Formula  Symmetry  System  Theory  Result
YGaTeO$_{6}$  P$\bar{3}$1c  -  HSE06  high-frequency relative permittivity 3.49; n 1.87; birefringence δ 0.078; reflectivity below the band gap 0.092; electronic polarizability 11.9 Å³ per formula unit
C$_{9}$H$_{12}$ClN  P$\bar{1}$  -  r2SCAN+rVV10  first-order pressure coefficient of the electronic gap 17.2 meV/GPa; calculated hydrostatic deformation potential of the gap (dE_g/dlnV) -0.21 eV; calculated V(∂E$_{g}$^dir/∂V) -0.41 eV; incompressibility K 12.2 GPa
intermetallic Sc$_{2}$IrGa$_{3}$  Fmmm  -  r²SCAN  resistivity × MFP, worst axis 28.2 ×10⁻¹⁶ Ω m²
intermetallic Ni$_{2}$VGa  P4/mmm  -  r²SCAN  E$_{form}$ -0.26 eV/atom
AlOF  Pmmn  -  r2SCAN+rVV10  m$_{dh}$* 3.5 mₑ; effective density of states in the valence band at 300 K 1.6e+20 per cm³; E(VB) − E(VB−1) 1.12 eV
CaAsO$_{3}$  P$\bar{1}$  (100) surface plane, outermost layer 2 O, subsurface O, from the bulk band edges  r²SCAN  surface electron affinity χ 2.03 eV
Al$_{4}$NAs$_{3}$  C2  -  LDA  density of electronic states g(E) within roughly 0.4 eV on either side of the Fermi level 0.149 states/eV per atom
Ca$_{4}$HfTa$_{3}$N$_{8}$ (calcium hafnium tantalum nitride)  R$\bar{3}$m  -  r²SCAN  shear modulus of elasticity 155 GPa; Young's modulus (Y) 371 GPa; Poisson's ratio ν 0.20; D$_{calc}$ 8.43 g/cm^3; incompressibility K 205 GPa; universal anisotropy index A^U 0.07
NpPd$_{2}$Sb (neptunium palladium antimonide)  P2$_{1}$/c  -  r2SCAN+rVV10  V/N 21.0 Å³/atom
NaBaP3O9  P212121  -  PBE  E$_{form}$ -2.42 eV/atom
SrPTe$_{3}$  P2$_{1}$/c  -  r2SCAN+rVV10  hole effective mass at 14° from the normal to the ab plane 0.57 mₑ; b-axis hole effective mass 2.8 mₑ; hole effective mass at 14 degrees from the crystallographic a direction 3.8 mₑ
Hf$_{2}$ZrNiPt$_{2}$Al$_{3}$  Amm2  -  r²SCAN  electron occupation of the 5d subshell per hafnium atom 3.0; band center ε_5d − E$_{F}$ of occupied Hf states -3.03 eV; electron occupation of the 4d subshell per zirconium atom 3.0; band center ε_4d − E$_{F}$ of occupied Zr states -2.78 eV; electron occupation of the 3d subshell per nickel atom 8.9; band center ε_3d − E$_{F}$ of occupied Ni states -2.52 eV